{"compound": "A15 V3Au", "method": "r2SCAN", "maximum integrated spin magnetization within an atomic sphere [Bohr magnetons]": 1.15, "min E(other magnetic orders) − min E(altermagnetic orders) [meV per magnetic atom]": -28}
{"compound": "Mn2Pt3Cu", "space_group": "Pmmm", "method": "r2SCAN", "maximum integrated spin magnetization within an atomic sphere [Bohr magnetons]": 4.00}
{"compound": "BiCd2FeO6", "space_group": "P21/c", "method": "r2SCAN+U", "maximum integrated spin magnetization within an atomic sphere [Bohr magnetons]": 3.98, "min E(other magnetic orders) − min E(altermagnetic orders) [meV per magnetic atom]": -8.7}
{"compound": "Ti2Sn", "space_group": "Pnma", "method": "r2SCAN", "maximum integrated spin magnetization within an atomic sphere [Bohr magnetons]": 0.64, "min E(other magnetic orders) − min E(altermagnetic orders) [meV per magnetic atom]": -11}